Calculated properties

## TaRuAs (space group No. 216)
PBE results
cell volume per atom: 17.7 Å^3/atom